DFT results

formula  symmetry  system  theory  remark  result
tetragonal AuAlS2  I-42d, No. 122  -  r2SCAN, harmonic  -  lowest optical phonon at Γ (negative if imaginary) by r2SCAN -51 cm⁻¹; highest phonon at Γ without the LO shift by r2SCAN 445 cm⁻¹; lowest phonon among the waves that double the cell (negative if imaginary) by r2SCAN -23 cm⁻¹; most imaginary phonon (negative, or 0 if there is none) by r2SCAN -51 cm⁻¹; top of the phonon spectrum by r2SCAN 489 cm⁻¹
orthorhombic ordered Mg0.25Hg0.25Zn0.5Te  Amm2, No. 38  +1% biaxial strain in the (010) plane  MN12-SX  -  calculated band gap 1.3 eV
orthorhombic Mo2VSi6  C222, No. 21  -  r2SCAN  -  density of states within about 0.2 eV of the Fermi level 0.294 states/eV per atom
tetragonal SrYSn6  P4/mmm, No. 123  -  PBEsol+SOC  -  superconducting gap 0.41 meV; gap spread 23 %; London penetration depth 44 nm; coherence length 260 nm; Sommerfeld coefficient with phonon enhancement 15 mJ/(K² mol of formula units); states of both spins at Fermi level 0.46 per eV per atom
TaNiTe5  Cmcm  -  r2SCAN+rVV10  -  states at the Fermi level 0.27 per eV per atom
Fm-3m Au(111) on F-43m CuI(111)A, fit 3  -  -  r2SCAN+rVV10  this method failed a lab check: work of separation  work of separation 0.942 J/m²
Zn5Al3  R-3m  -  r2SCAN  -  mean Bader charge (Zn) -0.36 e; mean Bader charge (Al) 0.60 e
tetragonal Ga2SiTe  I-42d, No. 122  -  DD-r2SCANH with spin-orbit coupling  -  calculated band gap 1.3 eV